Zr5Fe4Cu [P4/mmm, No. 123]; r2SCAN; mean Bader basin volume V_Bader of Zr: 15.0 Å^3; mean Bader basin volume V_Bader of Fe: 18.5 Å^3; mean Bader basin volume V_Bader of Cu: 18.9 Å^3